Within PBEsol, trigonal Cu3In2GaO6 (P-3m1, no. 164) is found to have a cell volume V of 153.3 Å³ and a number of formula units Z of 1.
Within vdW-DF2, orthorhombic Ni2Si (Pnma, no. 62) (remark: it relaxed far from the starting structure) is found to have a cell volume V (12 atoms) of 147.1 Å³.